Simulation summary

[r2SCAN] ordered ZnSe0.25S0.75 (space group P-43m): highest lattice vibrational frequency = 331 1/cm, highest zone-center longitudinal optical phonon frequency = 331 1/cm, average phonon wavenumber = 198 1/cm, Debye temperature from the first moment of the phonon density of states = 380 K, maximum phonon gap = 40 1/cm, E_ZPE = 36.8 meV atom⁻¹
[r2SCAN] Ni2ZrSb (space group P63/mmc): highest lattice vibrational frequency = 239 1/cm, average phonon wavenumber = 156 1/cm, Debye temperature from the first moment of the phonon density of states = 299 K, maximum phonon gap = 16 1/cm, E_ZPE = 29.0 meV atom⁻¹, specific heat c_v at 298 K = 0.287 J/g·K
[r2SCAN] NaBeSb (space group P63/mmc): highest lattice vibrational frequency = 563 1/cm, highest zone-center longitudinal optical phonon frequency = 552 1/cm, average phonon wavenumber = 221 1/cm, Debye temperature from the first moment of the phonon density of states = 424 K, maximum phonon gap = 201 1/cm, E_ZPE = 41.1 meV atom⁻¹
[r2SCAN] CaPO3 (space group P21/c): highest lattice vibrational frequency = 1172 1/cm, highest zone-center longitudinal optical phonon frequency = 1171 1/cm, average phonon wavenumber = 447 1/cm, Debye temperature from the first moment of the phonon density of states = 858 K, maximum phonon gap = 222 1/cm, E_ZPE = 83.2 meV atom⁻¹
[r2SCAN] ordered MgSe0.5S0.5 (space group P-4m2): highest lattice vibrational frequency = 394 1/cm, highest zone-center longitudinal optical phonon frequency = 394 1/cm, average phonon wavenumber = 219 1/cm, Debye temperature from the first moment of the phonon density of states = 421 K, maximum phonon gap = 38 1/cm, E_ZPE = 40.8 meV atom⁻¹
[r2SCAN] cubic perovskite BaBiO3 (remark: has imaginary modes; may be too low, without LO-TO splitting): highest lattice vibrational frequency = 533 1/cm
[r2SCAN+U+rVV10] Mn2PdO6 (space group P-31m): highest lattice vibrational frequency = 666 1/cm, highest zone-center longitudinal optical phonon frequency = 666 1/cm, average phonon wavenumber = 434 1/cm, Debye temperature from the first moment of the phonon density of states = 832 K, maximum phonon gap = 44 1/cm, E_ZPE = 80.6 meV atom⁻¹
[r2SCAN] Y2O2(SeO4) (space group I41/acd): highest lattice vibrational frequency = 923 1/cm, average phonon wavenumber = 379 1/cm, Debye temperature from the first moment of the phonon density of states = 728 K, maximum phonon gap = 192 1/cm, E_ZPE = 70.6 meV atom⁻¹, specific heat c_v at 298 K = 0.474 J/g·K
[r2SCAN] Ca3RhO6 (space group R-3): highest lattice vibrational frequency = 683 1/cm, average phonon wavenumber = 335 1/cm, Debye temperature from the first moment of the phonon density of states = 642 K, maximum phonon gap = 24 1/cm, E_ZPE = 62.2 meV atom⁻¹, specific heat c_v at 298 K = 0.619 J/g·K
[r2SCAN+rVV10] Cs3In2I7 (space group I4/mmm) (remark: has imaginary modes; may be too low, without LO-TO splitting): highest lattice vibrational frequency = 130 1/cm
[r2SCAN+rVV10] CdInPSe (space group R3m): highest lattice vibrational frequency = 344 1/cm, highest zone-center longitudinal optical phonon frequency = 333 1/cm, average phonon wavenumber = 164 1/cm, Debye temperature from the first moment of the phonon density of states = 316 K, maximum phonon gap = 76 1/cm, E_ZPE = 30.6 meV atom⁻¹
[r2SCAN] ordered Ga0.25Al0.75As (space group P-43m): highest lattice vibrational frequency = 395 1/cm, highest zone-center longitudinal optical phonon frequency = 395 1/cm, average phonon wavenumber = 225 1/cm, Debye temperature from the first moment of the phonon density of states = 432 K, maximum phonon gap = 70 1/cm, E_ZPE = 41.9 meV atom⁻¹